Simulation summary

Crystal	Symmetry	System	Method	Remark	Result
Sr₂AuSi₃	Pmma, #51	-	DFT (r2SCAN)	-	formation enthalpy -0.7 eV/atom
cubic AlN	F4̄3m, #216	O(N)	hybrid DFT (HSE06)	-	(0/+1) defect level above the top of the valence band 4.48 eV; (0/+1) defect level below the bottom of the conduction band 0.08 eV
BaPd2S4	P21/m	-	r2SCAN with spin–orbit coupling	The undoped crystal's own electrons and holes change the coefficient by 10 μV/K or more up to 10¹⁸ per cm³ at 900 K, and the second set's often at heavier doping and lower temperature too. Those values hang on the gap, and on giving electrons and holes the same relaxation time. r2SCAN usually makes a gap too narrow. HSE06 gives these bands a gap of 1.78 eV	intrinsic thermopower along the most conductive direction at 600 K -520 μV K⁻¹; intrinsic thermopower along the most conductive direction at 900 K -395 μV K⁻¹; thermoelectric power of the undoped crystal along its second-best conducting axis at 600 K -362 μV K⁻¹; thermoelectric power of the undoped crystal along its second-best conducting axis at 900 K -312 μV K⁻¹; intrinsic Seebeck coefficient along the least conductive principal axis at 600 K -216 μV K⁻¹; intrinsic Seebeck coefficient along the least conductive principal axis at 900 K -151 μV K⁻¹
Pd₂Cu	I4/mmm, #139	-	DFT (r2SCAN)	metallic, and in good metals electrons carry most of the heat	electronic part of the thermal conductivity at 300 K derived from the electrical resistivity via the W–F law 140 W/m-K; B/G 3.27; v_l 4.76 km/s; transverse elastic wave velocity v_t 2.22 km/s; average sound velocity 2.50 km/s; θ_D 310 K; minimum lattice thermal conductivity 0.89 W/m-K
KPb₂YBr₈	P2/m, #10	-	hybrid DFT (HSE06)	-	computed lowest direct bandgap 3.90 eV; computed E_gap with SO coupling 3.25 eV; computed spin-orbit-corrected direct band-gap energy 3.25 eV
Li₃Cr₂NpS₆	C2/m, #12	-	DFT (r2SCAN)	-	main component V_zz of the EFG tensor at Cr 0.38 ×10²¹ V/m²; asymmetry parameter of the electric field gradient at Cr 0.94; absolute value of the nuclear quadrupole coupling constant of chromium 1.39 MHz; Cr NQR frequency ν_NQR (highest line) 0.789 MHz
CsCrP2S7	C2	-	DFT (r2SCAN)	-	VB1–VB2 splitting in the spin channel of the VBM 0.06 eV
Eu3TaAs3O	Pnma	-	r2SCAN+rVV10	-	μ_0M_s 1.20 T; spin polarisation at the Fermi level 98 %
CaGeAs2	I-42d	-	hybrid DFT (HSE06)	-	computed E_g (direct) 1.487 eV; direction-averaged hole mass m_h (harmonic mean) 0.261 m0
BeZnSe₂	P4̄m2, #115	-	SOGGA	-	mean atomic volume 19 Å3/atom
BiGaSe3	Ama2	holes	HSE06 with spin–orbit coupling	-	Seebeck coefficient α for a doping density of 1e+18/cm³ at 900 K 736 μV K⁻¹; Seebeck coefficient α for a doping density of 1e+19/cm³ at 900 K 538 μV K⁻¹; Seebeck coefficient α for a doping density of 1e+20/cm³ at 900 K 341 μV K⁻¹; Seebeck coefficient α for a doping density of 1e+21/cm³ at 900 K 151 μV K⁻¹
ScV₂O₆	Cm, #8	-	hybrid DFT (HSE06)	-	computed energy gap 2.4 eV
Sc3MgO	Pm-3m	neutral O vacancy, O-rich	DFT (r2SCAN)	-	unrelaxed formation energy E_f 7.21 eV; change in net magnetic moment 0.0 Bohr magnetons
AgCa₂GaS₄	Pmn2₁, #31	-	PET-MAD-S 1.6 (machine-learned potential)	-	G_VRH 5.67 GPa; Hill Young's modulus E_H 16.04 GPa; Hill-averaged Poisson ratio 0.413; polycrystalline P-wave velocity 3.510 km/s; isotropic aggregate V_S 1.350 km/s; θ_D from elastic constants 154.4 K
LiMoSb₂O₈	Cmmm, #65	-	r2SCAN+U	-	main component V_zz of the EFG tensor at Li -0.106 ×10²¹ V/m²; asymmetry parameter of the electric field gradient at Li 0.50; absolute value of the nuclear quadrupole coupling constant of lithium 0.102 MHz; Li NQR frequency ν_NQR (highest line) 0.053 MHz; main component V_zz of the EFG tensor at Mo -13.4 ×10²¹ V/m²; asymmetry parameter of the electric field gradient at Mo 0.04
body-centered tetragonal indium (110)/hexagonal chromium aluminum carbide (0001) interface, coincidence cell 2	-	-	r2SCAN+rVV10	-	separation work 2.99 J/m²; shortest interatomic distance across the interface 2.71 Å; contact potential -0.562 eV